First-principles data

## Ti3Ru4Al (Pmmm)
r2SCAN results
field gradient Vzz (Al): 0.74 ×10²¹ V/m²
field gradient's asymmetry (Al): 0.45
quadrupole coupling size (Al): 2.63 MHz
highest NQR line (Al): 0.762 MHz

## ZrAu (P4/mmm)
r2SCAN results
plasma frequency: 6.33 eV
rms Fermi velocity: 5.94 ×10⁵ m/s
resistivity times mean free path: 7.77 ×10⁻¹⁶ Ω m²
lowest plasma frequency: 5.93 eV
highest plasma frequency: 6.52 eV
resistivity times mean free path along best axis: 7.14 ×10⁻¹⁶ Ω m²

## KYbS2, film with its surfaces parallel to the (11-20) planes, ~8 Å thick, outermost K replaced by Rb
PBEsol results
remark: 4f levels left out
ionization energy: 4.41 eV

## RuZn2Si (#194)
r2SCAN results
elastic constant (C11): 258 GPa
elastic constant (C12): 172 GPa
elastic constant (C13): 72.9 GPa
elastic constant (C33): 215 GPa
elastic constant (C44): 63.3 GPa